orthorhombic NdCrS3 (#62), temp. 600 K; r2SCAN; frequency at which the normalised accumulated lattice thermal conductivity reaches 50%: 61 1/cm; frequency at which the normalised accumulated lattice thermal conductivity reaches 90%: 184 1/cm
trigonal Nd2TeS2 (#164), temp. 600 K; r²SCAN+rVV10; frequency at which the normalised accumulated lattice thermal conductivity reaches 50%: 51 1/cm; frequency at which the normalised accumulated lattice thermal conductivity reaches 90%: 103 1/cm
hexagonal Gd3WO6Cl3 (#176), temp. 300 K; r2SCAN; frequency at which the normalised accumulated lattice thermal conductivity reaches 50%: 47 1/cm; frequency at which the normalised accumulated lattice thermal conductivity reaches 90%: 369 1/cm
LaAg2O4 (C2/c), at 600 K; r2SCAN; frequency at which the normalised accumulated lattice thermal conductivity reaches 50%: 55 1/cm; frequency at which the normalised accumulated lattice thermal conductivity reaches 90%: 130 1/cm
orthorhombic YAlO3, temp. 600 K; r2SCAN; frequency at which the normalised accumulated lattice thermal conductivity reaches 50%: 88 1/cm; frequency at which the normalised accumulated lattice thermal conductivity reaches 90%: 422 1/cm
MgIn2VO6 (P1), at 600 K; r²SCAN+U; frequency at which the normalised accumulated lattice thermal conductivity reaches 50%: 60 1/cm; frequency at which the normalised accumulated lattice thermal conductivity reaches 90%: 132 1/cm